With r2SCAN, we obtain for perovskite VYO3(121) surface in Pnma, orthorhombic (remark: with the H2O split) an adsorption energy of H2O on a metal or metalloid ion of -1.85 eV and an adsorption energy of H2O on a metal or metalloid ion less that of NH3 of -0.50 eV.